According to GFN1-xTB (tight binding), Pb4SSe2Te in F222 has a unit cell volume of 848.4 Å³, a number of atoms in the cell of 32 and a volume per atom of 26.51 Å³.
According to r²SCAN, GeF2 in P212121 has a unit cell volume (12 atoms) of 195.7 Å³.
According to CHGNet 0.3.0 (machine-learned potential), 2H-aluminium phosphide has a unit cell volume of 83.63 Å³ and a number of atoms in the cell of 4.
At the r²SCAN level, In2NiAgAu2 in C2 shows a unit cell volume (12 atoms) of 219.5 Å³.
According to r²SCAN, SnSrF6 in R-3m has a unit cell volume (hexagonal axes) of 329.7 Å³ and a number of formula units Z of 3.
According to MACE-MPA-0 (machine-learned potential), TaNbN2 in P3m1 has a unit cell volume of 51.02 Å³, a number of atoms in the cell of 4 and a volume per atom of 12.75 Å³.
According to HSE, IrRuMgGe in F-43m has a unit cell volume of 219.8 Å³, a number of atoms in the cell of 16 and a volume per atom of 13.74 Å³.
According to r²SCAN, Al5Be20CoFe4 in I-4 has a unit cell volume (Z = 2) of 539.4 Å³.
At the r2SCAN+D3(BJ) level, W2NbTaSe8 in Pmm2 shows a unit cell volume (12 atoms) of 255.8 Å³.
At the r²SCAN level, Be15Ni2Ta2 in R-3m shows a unit cell volume (hexagonal axes) of 513.0 Å³ and a number of atoms in the cell of 57.
According to r²SCAN, CdIn2GeN4 in Pmn21 has a unit cell volume of 229.6 Å³ and a number of atoms in the cell of 16.
At the PBE+D3(BJ) level, gallium(II) selenide (GaSe) in P-6m2 shows a unit cell volume (Z = 4) of 196.3 Å³ and a volume per atom of 24.54 Å³.
According to r2SCAN+rVV10, carbon dioxide (CO2) in P4_2/mnm has a unit cell volume (6 atoms) of 80.94 Å³.
At the BEEF-vdW level, TlAuSe in Cmcm shows a unit cell volume of 389.9 Å³ and a number of atoms in the cell of 12.
At the GGA-PBE level, CaB2PtO6 in R-3 shows a unit cell volume (hexagonal axes) of 329.3 Å³ and a number of atoms in the cell of 30.
According to r²SCAN, HgMg3S2Se2 in R3m has a unit cell volume (hexagonal axes, 24 atoms) of 606.5 Å³.
At the r²SCAN level, Cu2Mg2Y in P2_1/m shows a unit cell volume (10 atoms) of 197.2 Å³.
According to r²SCAN, Al5NiPtRu3 in P4mm has a unit cell volume of 131.7 Å³, a number of formula units Z of 1 and a volume per atom of 13.17 Å³.
According to LDA, rhombohedral germanium monoselenide has a unit cell volume (hexagonal axes, Z = 3) of 129.0 Å³.
According to r²SCAN, Ni2MgAs in Fm-3m has a unit cell volume of 203.2 Å³ and a number of atoms in the cell of 16.
At the r2SCAN+rVV10 level, AgSbTe3 in R3m shows a unit cell volume (hexagonal axes, Z = 9) of 1342 Å³.
According to SevenNet-l3i5 (machine-learned potential), InGaNAs in Pm has a unit cell volume (Z = 2) of 153.4 Å³ and a volume per atom of 19.18 Å³.
According to r²SCAN, Sc2TaN3 in P63/mmc has a unit cell volume (12 atoms) of 130.7 Å³.
According to r2SCAN0, Ni2SrF6 in P-31m has a unit cell volume (9 atoms) of 123.2 Å³ and a volume per atom of 13.69 Å³.